Computed values

Cs2Se3Sn2 (space group P-1, no. 2) / r2SCAN+rVV10 shifted to the HSE06 gap / calculated onset above band gap: 0.09 eV / onset of direct absorption at 10 per μm: 2.27 eV / direct absorption at 589 nm: 5.0 per μm / efficiency of an ideal solar cell 0.5 μm thick by direct absorption: 23.2 %
Ga3Pt2Sc2Si (space group Cm, no. 8) / r2SCAN / unscreened plasma energy of free electrons: 3.65 eV / least unscreened plasma energy over polarisations: 2.71 eV / lowest plasmon: 16.61 eV / sunlight absorbed by an opaque piece: 46 % / daylight through a 10 nm film: 21 % / width of hyperbolic range: 0.00 eV
Cl6SrTe (space group R-3, no. 148) / HSE06 / calculated band gap: 3.77 eV
κ-Ga2O3 (space group Pna21) / r2SCAN / electron mass (along a): 0.26 m_e / electron mass (along b): 0.26 m_e / electron mass (along c): 0.27 m_e; vs experiment: Ga2O3 (β, C2/m): electron mass 0.28 m_e (isotropic average, n-type, optical Hall effect)
Al3Au2Hf2IrTi (space group Amm2, no. 38) / r2SCAN / colour CIELAB (L*): 76 / colour CIELAB (a*): 3 / colour CIELAB (b*): 2 / colour CIELAB (C*): 4
Ru5SiTi4 (space group P4/mmm, no. 123) / r2SCAN / volume: 14.0 Å³/atom
YCoTiI7 (space group P2/c) / r2SCAN+U+rVV10 / density: 4.93 g/cm³ / energy above competing phases: 35 meV/atom
Y4IrCl5 (space group C2/m) / r2SCAN+rVV10 / states at the Fermi level per eV per atom of its element (Y 4d): 0.65 / states at the Fermi level per eV per atom of its element (Ir 5d): 0.091 / states at the Fermi level per eV per atom of its element (Cl 3p): 0.035
Al2Pd2Pt3 (space group C2/m, no. 12) / r2SCAN / elastic constant (C11): 201 GPa / elastic constant (C12): 172 GPa / elastic constant (C13): 117 GPa / elastic constant (C22): 256 GPa / elastic constant (C23): 157 GPa / elastic constant (C33): 264 GPa
BaGaMnPd (space group R3m, no. 160) / TPSS (remark: doubtful: it includes the strain energy of another functional's geometry) / formation energy: -0.28 eV/atom
PbFCl-type BrFSr / r2SCAN / mean Bader charge (Sr): 1.67 e / mean Bader charge (Br): -0.80 e / mean Bader charge (F): -0.87 e
InIr2Zr (space group Pmmm, no. 47) / r2SCAN / electrons per atom (filled shells, In 5p): 2.2 / band centre from the Fermi level (filled shells, In 5p): -4.43 eV